{"formula": "rhombohedral NaHoS2(10-11)/cubic Dy2O3(110) heterojunction", "xc": "r²SCAN+rVV10 with HSE06 band edges", "remark": "4f levels left out", "valence band offset of NaHoS2 with respect to Dy2O3 [eV]": 1.86, "conduction band offset of NaHoS2 with respect to Dy2O3 [eV]": -0.52}
{"formula": "cubic PrN(100)/cubic BaSnO3(100) heterojunction", "xc": "r²SCAN+rVV10 with HSE06 band edges", "remark": "4f levels left out", "valence band offset of PrN with respect to BaSnO3 [eV]": 2.16, "conduction band offset of PrN with respect to BaSnO3 [eV]": -0.00942}
{"formula": "hexagonal GaN(10-10)/hexagonal GaS(0001) heterojunction", "xc": "r²SCAN+rVV10 with HSE06 band edges", "valence band offset of GaN with respect to GaS [eV]": -0.29, "conduction band offset of GaN with respect to GaS [eV]": 0.63}
{"formula": "F-43m AlAs(100) on F-43m GaAs(100), fit 2", "xc": "r²SCAN+rVV10", "valence band offset of AlAs with respect to GaAs [eV]": -0.55, "measured": "the interface of GaAs with AlAs: valence band offset 0.5 eV (in size)"}